With r2SCAN, we obtain for TiNbAlC in P63mc an energy above hull of 0.0 meV/atom, a cohesive energy of 6.30 eV/atom, a states at Fermi level of 0.32 per eV per atom, an unenhanced Sommerfeld coefficient of 3.00 mJ/(mol K²) and a density of 5.27 g/cm³.
Calculations on Al5Pd2Sr in Immm, orthorhombic with r2SCAN yield an energy above hull of 0.0 meV/atom, a cohesive energy of 4.15 eV/atom, a states at Fermi level of 0.29 per eV per atom, an unenhanced Sommerfeld coefficient of 5.52 mJ/(mol K²) and a density of 4.78 g/cm³.